{"formula": "SrNiMnZn", "sg": "R3m", "xc": "LDA", "volume [Å³/atom]": 19}
{"formula": "K₂CdPb(001) slab", "sg": "Cmcm", "case": "half a plane of Cd termination above K₂Pb", "xc": "r²SCAN", "surface energy [J/m2]": 0.4}
{"formula": "ScZrS₃", "sg": "P6̄c2", "xc": "HSE06", "density of states within about 0.4 eV of the Fermi level [states/eV per atom]": 0.208}
{"formula": "PdAl₂", "sg": "P6̄2m", "xc": "AM05", "energy of formation [eV/atom]": -0.6}
{"formula": "CsPO₂Cl₂", "sg": "Pnma", "xc": "r²SCAN shifted to the HSE06 gap", "refractive index at long wavelengths": 1.64, "electronic permittivity": 2.68, "refractive index at 589 nm": 1.65, "birefringence at long wavelengths": 0.058, "birefringence at 589 nm": 0.063, "Abbe number": 56}
{"formula": "monoclinic gallium sesquioxide", "xc": "optPBE-vdW", "calculated band gap [eV]": 2.3, "experiment": "band gap 4.9 eV (direct)"}
{"formula": "Sn-Si-Zn-O glass (cation ratio Sn:Si:Zn = 52:26:22)", "xc": "r²SCAN", "remark": "a learned potential made the glass", "static dielectric constant": 10.751}
{"formula": "cobalt(II) fluorosulfate", "sg": "P3̄", "case": "at 300 K", "xc": "r²SCAN+U+rVV10", "cubic forces at classical thermal displacements percent of harmonic": 13}
{"formula": "In3GaN4", "sg": "Cm", "case": "neutral N vacancy, site 2a at 0.43 0 0.1, N-rich", "xc": "r²SCAN", "defect formation energy [eV]": 0.4}
{"formula": "MnAl₂TeO₈", "sg": "Cmmm", "case": "at 600 K", "xc": "r²SCAN+U", "lattice thermal conductivity (a) [W/(m K)]": 17, "lattice thermal conductivity (b) [W/(m K)]": 9.9, "lattice thermal conductivity (c) [W/(m K)]": 20}
{"formula": "Ba₄B₁₁O₂₀F", "sg": "Cmc2₁", "xc": "r²SCAN", "remark": "signs depend on the cell's orientation", "second-harmonic coefficient (d32) [pm/V]": -0.90, "second-harmonic coefficient (d33) [pm/V]": 0.67, "second-harmonic coefficient (d31) [pm/V]": 0.09}
{"formula": "Ca₄LaLuGe₂N₂", "sg": "P4/mmm", "case": "1 + 1 superlattice", "xc": "WC", "density of states within about 0.4 eV of the Fermi level [states/eV per atom]": 0.088}